DFT results

* Al4CoLa [Pmma]: r2SCAN avg. Bader vol. (La) 23.0 Å³, avg. Bader vol. (Co) 30.3 Å³, avg. Bader vol. (Al) 13.8 Å³
* ordered Hf0.5Ti0.5N [I41/amd]: PBEsol+DMFT maximum long-time d-shell magnetic moment in the paramagnetic phase 0.130 μB, max. instantaneous d moment 1.460 μB, mass enhancement factor 1.190
* Heusler FeCo2In [Fm-3m]: PBEsol+SOC N(E) within ~0.2 eV of EF 0.403 states/eV per atom, highest spin moment of any atom 2.814 μB, largest orbital moment magnitude on any atom 0.062 μB
* Li2B10H10 [P6422]: r2SCAN static relative permittivity 4
* AgCuPtPd [R3m]: r2SCAN density of electronic states at εF 0.42 per eV per atom
* PdCoO4 [P21/c]: r2SCAN+U density of electronic states at εF 0.49 per eV per atom
* GaRhZr [P-62m]: HSE06 calculated band-gap energy 0.0 eV
* defect chalcopyrite In2CdTe4: r2SCAN+rVV10 shifted to the HSE06 gap calculated absorption onset relative to the band gap 0.05 eV, E_onset (direct absorption, α = 10/μm) 2.52 eV, α_dir(589 nm) 4.4 per μm, η_max of an ideal 0.5 μm thick solar cell (direct transitions only) 27.1 %
* InPd8Sr3 [R3m]: r2SCAN reflectance at a wavelength of 450 nm 51 %, reflectance at a wavelength of 550 nm 56 %, reflectance at a wavelength of 633 nm 60 %, reflectance at a wavelength of 650 nm 61 %
* VCr2Ir5 [Immm]: r2SCAN principal EFG component Vzz at the V site 0.27 ×10²¹ V/m²
* BiRh8Y3 [R3m]: r2SCAN bulk modulus B0 163 GPa
* AcNa2K2O4 [C2/m]: r2SCAN volume per atom 20 A^3/atom
* C4H4MnN8O2 [P21/c]: HSE06 calculated band-gap energy 2.0 eV
* ReW2SSe5 [Cm], +1.5% biaxial strain in the (001) plane: mBEEF N(E) within ~0.2 eV of EF 0.502 states/eV per atom
* Ni3CrSe2S2 [Cmm2]: r2SCAN C11 70.9 GPa, C12 45.5 GPa, C13 22.5 GPa, C22 87.3 GPa, C23 28.5 GPa, C33 99.1 GPa
* In2Zn2Ag [P4/mbm]: r2SCAN ε″ (interband, 3 eV) 5.8, ε″ (interband, 5 eV) 1.6